Within r2SCAN+rVV10, BaBiBSe4 (space group P21/m) is found to have a volume of the conventional unit cell (Z = 2) of 362.6 Å³.
Within r²SCAN, Pt14CuGe (space group P2) is found to have a unit cell volume of 240.8 Å³, a number of atoms in the cell of 16 and a volume per atom of 15.05 Å³.
Within PET-MAD-S 1.6 (machine-learned potential), In2Ga2BAlAs6 (space group Cm) is found to have a volume of the conventional unit cell (Z = 2) of 546.0 Å³.
Within r²SCAN, MgHgSe2 (space group C2/m) is found to have a cell volume of 202.5 Å³, a number of formula units Z of 2 and a volume per atom of 25.31 Å³.
NaGaO2 (space group R-3m) was studied in PET-OMat-S (machine-learned potential), where its unit cell volume (hexagonal axes) equals 128.7 Å³, its number of atoms in the cell equals 12 and its volume per atom equals 10.72 Å³.
TiGeSi (space group C2/c) was studied in SevenNet-0 (machine-learned potential), where its cell volume V equals 181.9 Å³, its number of atoms in the cell equals 12 and its volume per atom equals 15.16 Å³.
Within r²SCAN, Ti6Ga2P (space group P-62m) is found to have a unit cell volume (Z = 1) of 142.9 Å³.
Within r2SCAN+rVV10, KSc27As24Te6 (space group P31m) is found to have a conventional cell volume (58 atoms) of 1329 Å³.